DFT results

- trigonal W$_{2}$MoN$_{3}$ (P3m1): GGA-PBE cell volume (Z = 2) 142.6 Å³
- Ba3Bi2O7 (I4/mmm): MACE-MPA-0 (machine-learned potential) unit cell volume 441.6 Å³, number of formula units Z 2
- SrCo2Ge2 (I4/mmm): optPBE-vdW unit cell volume (10 atoms) 179.4 Å³
- cubic Ba$_{2}$AlAtO$_{6}$ (Fm$\bar{3}$m): r²SCAN conventional cell volume (Z = 4) 554.8 Å³